Computed values

TiTaCrRh in P4mm
functional: DFT (r2SCAN)
Ti 3d partial density of states at the Fermi level per eV per Ti atom: 0.25
Ta 5d partial density of states at the Fermi level per eV per Ta atom: 0.22
Cr 3d partial density of states at the Fermi level per eV per Cr atom: 0.64
Rh 4d partial density of states at the Fermi level per eV per Rh atom: 0.27

Cu6ZnAl2 in C2/c
functional: DFT (r2SCAN)
Cu 3d partial density of states at the Fermi level per eV per Cu atom: 0.065
Zn 3d partial density of states at the Fermi level per eV per Zn atom: 0.007
Al 3p partial density of states at the Fermi level per eV per Al atom: 0.30

AgIrVO$_6$ in P$\bar{3}$1c
functional: DFT (r2SCAN)
Ag 4d partial density of states at the Fermi level per eV per Ag atom: 0.33
Ir 5d partial density of states at the Fermi level per eV per Ir atom: 0.55
V 3d partial density of states at the Fermi level per eV per V atom: 0.17
O 2p partial density of states at the Fermi level per eV per O atom: 0.14

neptunium dihydride in Fm$\bar{3}$m
functional: DFT (r2SCAN)
Np 6d partial density of states at the Fermi level per eV per Np atom: 0.38
Np 5f partial density of states at the Fermi level per eV per Np atom: 0.41
H 1s partial density of states at the Fermi level per eV per H atom: 0.003

Fe$_6$Ni$_5$Zn in Cmmm
functional: DFT (r2SCAN)
Fe 3d partial density of states at the Fermi level per eV per Fe atom: 0.61
Ni 3d partial density of states at the Fermi level per eV per Ni atom: 0.44
Zn 3d partial density of states at the Fermi level per eV per Zn atom: 0.024

Co$_5$As$_2$ in P6$_3$cm
functional: DFT (r2SCAN)
Co 3d partial density of states at the Fermi level per eV per Co atom: 0.77
As 4s partial density of states at the Fermi level per eV per As atom: 0.031
As 4p partial density of states at the Fermi level per eV per As atom: 0.18

Ba$_2$NiZnN in P4/mmm
functional: DFT (r2SCAN)
Ba 5d partial density of states at the Fermi level per eV per Ba atom: 0.60
Ni 3d partial density of states at the Fermi level per eV per Ni atom: 0.35
Zn 3d partial density of states at the Fermi level per eV per Zn atom: 0.005
N 2p partial density of states at the Fermi level per eV per N atom: 0.20

Zr2Pd3Au4 in C2/m
functional: DFT (r2SCAN)
Zr 4d partial density of states at the Fermi level per eV per Zr atom: 0.63
Pd 4d partial density of states at the Fermi level per eV per Pd atom: 0.18
Au 5d partial density of states at the Fermi level per eV per Au atom: 0.056

La$_2$CoInBi in P4/mmm
functional: r2SCAN+rVV10
La 5d partial density of states at the Fermi level per eV per La atom: 0.58
La 4f partial density of states at the Fermi level per eV per La atom: 0.068
Co 3d partial density of states at the Fermi level per eV per Co atom: 0.30
In 5s partial density of states at the Fermi level per eV per In atom: 0.017
In 5p partial density of states at the Fermi level per eV per In atom: 0.28
Bi 6s partial density of states at the Fermi level per eV per Bi atom: 0.011

UPb$_3$ in Pm$\bar{3}$m
functional: DFT (r2SCAN)
U 6d partial density of states at the Fermi level per eV per U atom: 0.45
U 5f partial density of states at the Fermi level per eV per U atom: 0.70
Pb 6s partial density of states at the Fermi level per eV per Pb atom: 0.063
Pb 6p partial density of states at the Fermi level per eV per Pb atom: 0.35

BaLaIr in R$\bar{3}$m
functional: r2SCAN+rVV10
Ba 5d partial density of states at the Fermi level per eV per Ba atom: 0.43
La 5d partial density of states at the Fermi level per eV per La atom: 0.56
La 4f partial density of states at the Fermi level per eV per La atom: 0.039
Ir 5d partial density of states at the Fermi level per eV per Ir atom: 0.086

Ni2RuGa3 in P4/mmm
functional: DFT (r2SCAN)
Ni 3d partial density of states at the Fermi level per eV per Ni atom: 0.40
Ru 4d partial density of states at the Fermi level per eV per Ru atom: 0.46
Ga 4s partial density of states at the Fermi level per eV per Ga atom: 0.028
Ga 4p partial density of states at the Fermi level per eV per Ga atom: 0.18

YZrCu4 in P4/mmm
functional: DFT (r2SCAN)
Y 4d partial density of states at the Fermi level per eV per Y atom: 0.42
Zr 4d partial density of states at the Fermi level per eV per Zr atom: 0.71
Cu 3d partial density of states at the Fermi level per eV per Cu atom: 0.049

Ba7Ga4Sb9 in Pmmn
functional: r2SCAN+rVV10
Ba 5d partial density of states at the Fermi level per eV per Ba atom: 0.006
Ga 4s partial density of states at the Fermi level per eV per Ga atom: 0.005
Ga 4p partial density of states at the Fermi level per eV per Ga atom: 0.019
Sb 5s partial density of states at the Fermi level per eV per Sb atom: 0.004
Sb 5p partial density of states at the Fermi level per eV per Sb atom: 0.040

ScMg5Ga6 in Immm
functional: DFT (r2SCAN)
Sc 3d partial density of states at the Fermi level per eV per Sc atom: 0.82
Ga 4s partial density of states at the Fermi level per eV per Ga atom: 0.072
Ga 4p partial density of states at the Fermi level per eV per Ga atom: 0.37

ZrCrB in P4/nmm
functional: DFT (r2SCAN)
Zr 4d partial density of states at the Fermi level per eV per Zr atom: 0.78
Cr 3d partial density of states at the Fermi level per eV per Cr atom: 0.57
B 2p partial density of states at the Fermi level per eV per B atom: 0.28

Sr$_2$MnPt$_3$Ga$_4$ in P$\bar{4}$m2
functional: DFT (r2SCAN)
Sr 4d partial density of states at the Fermi level per eV per Sr atom: 0.48
Mn 3d partial density of states at the Fermi level per eV per Mn atom: 0.57
Pt 5d partial density of states at the Fermi level per eV per Pt atom: 0.28
Ga 4s partial density of states at the Fermi level per eV per Ga atom: 0.058
Ga 4p partial density of states at the Fermi level per eV per Ga atom: 0.53

Sr$_2$Pt$_7$AlAs$_3$ in I$\bar{4}$m2
functional: DFT (r2SCAN)
Sr 4d partial density of states at the Fermi level per eV per Sr atom: 0.15
Pt 5d partial density of states at the Fermi level per eV per Pt atom: 0.35
Al 3p partial density of states at the Fermi level per eV per Al atom: 0.082
As 4s partial density of states at the Fermi level per eV per As atom: 0.030
As 4p partial density of states at the Fermi level per eV per As atom: 0.34

Pd$_{12}$Cu$_6$Ga in R$\bar{3}$
functional: DFT (r2SCAN)
Pd 4d partial density of states at the Fermi level per eV per Pd atom: 0.82
Cu 3d partial density of states at the Fermi level per eV per Cu atom: 0.18
Ga 4s partial density of states at the Fermi level per eV per Ga atom: 0.064
Ga 4p partial density of states at the Fermi level per eV per Ga atom: 0.17

ScTi$_3$ in P6$_3$/mmc
functional: DFT (r2SCAN)
Sc 3d partial density of states at the Fermi level per eV per Sc atom: 0.43
Ti 3d partial density of states at the Fermi level per eV per Ti atom: 0.88

LiAg$_3$Cl$_6$ in Cmmm
functional: DFT (r2SCAN)
Ag 4d partial density of states at the Fermi level per eV per Ag atom: 0.31
Cl 3p partial density of states at the Fermi level per eV per Cl atom: 0.26

MgZr$_2$Co$_2$ in Immm
functional: DFT (r2SCAN)
Zr 4d partial density of states at the Fermi level per eV per Zr atom: 0.69
Co 3d partial density of states at the Fermi level per eV per Co atom: 0.40

In$_2$USnTe$_4$ in P2/m
functional: r2SCAN+rVV10
In 5s partial density of states at the Fermi level per eV per In atom: 0.23
In 5p partial density of states at the Fermi level per eV per In atom: 0.054
U 6d partial density of states at the Fermi level per eV per U atom: 0.24
U 5f partial density of states at the Fermi level per eV per U atom: 1.51
Sn 5s partial density of states at the Fermi level per eV per Sn atom: 0.079
Sn 5p partial density of states at the Fermi level per eV per Sn atom: 0.096

RhPd$_{12}$Cu$_3$ in P4/mmm
functional: DFT (r2SCAN)
Rh 4d partial density of states at the Fermi level per eV per Rh atom: 1.63
Pd 4d partial density of states at the Fermi level per eV per Pd atom: 1.09
Cu 3d partial density of states at the Fermi level per eV per Cu atom: 0.18

Sr$_2$NiAs$_2$ in C2/m
functional: DFT (r2SCAN)
Sr 4d partial density of states at the Fermi level per eV per Sr atom: 0.21
Ni 3d partial density of states at the Fermi level per eV per Ni atom: 1.10
As 4s partial density of states at the Fermi level per eV per As atom: 0.011
As 4p partial density of states at the Fermi level per eV per As atom: 0.43

Y4AsTe3 in Cmmm
functional: r2SCAN+rVV10
Y 4d partial density of states at the Fermi level per eV per Y atom: 0.71
As 4s partial density of states at the Fermi level per eV per As atom: 0.005
As 4p partial density of states at the Fermi level per eV per As atom: 0.046
Te 5s partial density of states at the Fermi level per eV per Te atom: 0.005
Te 5p partial density of states at the Fermi level per eV per Te atom: 0.074

Pd2PtAu9 in P4/mmm
functional: DFT (r2SCAN)
Pd 4d partial density of states at the Fermi level per eV per Pd atom: 0.22
Pt 5d partial density of states at the Fermi level per eV per Pt atom: 0.30
Au 5d partial density of states at the Fermi level per eV per Au atom: 0.14

LaCu6 in Pnma
functional: DFT (r2SCAN)
La 5d partial density of states at the Fermi level per eV per La atom: 0.85
La 4f partial density of states at the Fermi level per eV per La atom: 0.11
Cu 3d partial density of states at the Fermi level per eV per Cu atom: 0.10

NiPt in P4/nmm
functional: DFT (r2SCAN)
Ni 3d partial density of states at the Fermi level per eV per Ni atom: 0.87
Pt 5d partial density of states at the Fermi level per eV per Pt atom: 0.63

Ca4GaSn in C2/c
functional: DFT (r2SCAN)
Ca 3d partial density of states at the Fermi level per eV per Ca atom: 0.30
Ga 4s partial density of states at the Fermi level per eV per Ga atom: 0.030
Ga 4p partial density of states at the Fermi level per eV per Ga atom: 0.36
Sn 5s partial density of states at the Fermi level per eV per Sn atom: 0.023
Sn 5p partial density of states at the Fermi level per eV per Sn atom: 0.11

VCoPd in C2/m
functional: DFT (r2SCAN)
V 3d partial density of states at the Fermi level per eV per V atom: 0.81
Co 3d partial density of states at the Fermi level per eV per Co atom: 0.40
Pd 4d partial density of states at the Fermi level per eV per Pd atom: 0.18

PdPt$_2$Zn in P4/mmm
functional: DFT (r2SCAN)
Pd 4d partial density of states at the Fermi level per eV per Pd atom: 1.02
Pt 5d partial density of states at the Fermi level per eV per Pt atom: 1.03
Zn 3d partial density of states at the Fermi level per eV per Zn atom: 0.019